α-quartz SiO2 (P3121) / PBEsol / lowest zone-centre optic mode frequency (negative when imaginary) 121.2 cm^-1
Mg4MnO5 (R-3m) / rigid-ion Morse (force field) / lowest zone-centre optic mode frequency (negative when imaginary) 116.7 cm^-1
PtCoAl2 (P4/mmm) / PBEsol / lowest zone-centre optic mode frequency (negative when imaginary) 126.8 cm^-1
rhombohedral BaTiO3 (R3m) / PBEsol / lowest zone-centre optic mode frequency (negative when imaginary) 171.2 cm^-1 / one-third of the trace of the high-frequency dielectric tensor 5.975 / n_avg (long-wavelength limit, mean over directions) 2.444 / birefringence (ne − no) -0.101 [expt.: BaTiO3 (P4mm): electronic permittivity = 5.8 (from n squared), refractive index = 2.4 (average), size of the birefringence = 0.097 (single crystal, at 450 nm)]
α-aluminum fluoride, at 2.5 gigapascals / PBEsol / lowest zone-centre optic mode frequency (negative when imaginary) 151.5 cm^-1 / direction-averaged lattice contribution to the thermal conductivity at 300 K 19.96 W/m·K / lattice thermal conductivity perpendicular to the c axis at 300 K 16.89 W/m·K / c-axis lattice thermal conductivity at 300 K 26.10 W/m·K / Tr(κL)/3 at 300 K with zero isotopic mass variance 19.96 W/m·K [expt.: AlF3 (phase not stated): thermal conductivity = 0.31 W/(m K) (cross-plane, 0.194-0.544 um film on sapphire)]
BAlP2 (P3m1) / PET-OMAD-S (machine-learned potential) / lowest zone-centre optic mode frequency (negative when imaginary) 62.86 cm^-1
L10 PtPd, +1.5% biaxial strain parallel to (001) / EAM (force field) / lowest zone-centre optic mode frequency (negative when imaginary) 121.9 cm^-1
perovskite KVF3 (Pm-3m) / PBEsol (remark: not the ground state) / lowest zone-centre optic mode frequency (negative when imaginary) 100.6 cm^-1
BaAlGeH (P3m1), at 8 gigapascals / PET-MAD-S 1.6 (machine-learned potential) / lowest zone-centre optic mode frequency (negative when imaginary) 137.2 cm^-1
potassium tantalate (Pm-3m), -1.2% biaxial strain parallel to (001) / PBEsol / lowest zone-centre optic mode frequency (negative when imaginary) -81.20 cm^-1
rubidium hexabromotellurate (Fm-3m), lattice fixed to that of Rb2TeCl6 / PBEsol / lowest zone-centre optic mode frequency (negative when imaginary) -25.68 cm^-1
InAl2P2As (I-4m2) / GFN1-xTB (tight binding) / lowest zone-centre optic mode frequency (negative when imaginary) 58.74 cm^-1
LiMg7 (P-6m2), +0.5% biaxial strain parallel to (0001) / MEAM (force field) / lowest zone-centre optic mode frequency (negative when imaginary) 106.2 cm^-1
Sn2Bi2Se5 (Cm) / PET-OMat-S (machine-learned potential) / lowest zone-centre optic mode frequency (negative when imaginary) 27.84 cm^-1
sodium telluride (Fm-3m) / PBEsol / lowest zone-centre optic mode frequency (negative when imaginary) 136.7 cm^-1 / one-third of the trace of the high-frequency dielectric tensor 4.397 / n_avg (long-wavelength limit, mean over directions) 2.097 / birefringence (ne − no) 0.000
cubic lutetium dihydride / vdW-DF-cx / lowest zone-centre optic mode frequency (negative when imaginary) 1017 cm^-1
LaScSi2O7 (C2), on the lattice of LuScSi2O7 / MACE-MPA-0 (machine-learned potential) / lowest zone-centre optic mode frequency (negative when imaginary) 61.63 cm^-1
InAlNSb (R3m) / PBEsol / lowest zone-centre optic mode frequency (negative when imaginary) 65.00 cm^-1 / ab-plane electron-phonon resistivity at 300 K 37.07 μΩ cm / phonon-limited resistivity along the c axis at 300 K 57.83 μΩ cm / λe-ph 0.391 / electron mean free path at 300 K 9.468 nm
MoW2 (I4/mmm), lattice fixed to that of NbW2 / PBEsol / lowest zone-centre optic mode frequency (negative when imaginary) 136.8 cm^-1 / ab-plane electron-phonon resistivity at 300 K 6.483 μΩ cm / phonon-limited resistivity along the c axis at 300 K 6.671 μΩ cm / λe-ph 0.348 / electron mean free path at 300 K 13.56 nm
Al2PSb (P3m1), at 0.5 GPa / PBEsol / lowest zone-centre optic mode frequency (negative when imaginary) 61.90 cm^-1
fluorite-type nickel disilicide / PBE / lowest zone-centre optic mode frequency (negative when imaginary) 296.6 cm^-1
NiRhAl (P3m1) / r2SCAN / lowest zone-centre optic mode frequency (negative when imaginary) 102.2 cm^-1 / ab-plane electron-phonon resistivity at 300 K 7.798 μΩ cm / phonon-limited resistivity along the c axis at 300 K 17.41 μΩ cm / λe-ph 0.220 / electron mean free path at 300 K 10.38 nm
MoAl2 (P6/mmm) / r²SCAN+SOC / lowest zone-centre optic mode frequency (negative when imaginary) -60.22 cm^-1
CuGaOSe (R3m) / MACE-MPA-0 (machine-learned potential) / lowest zone-centre optic mode frequency (negative when imaginary) -58.88 cm^-1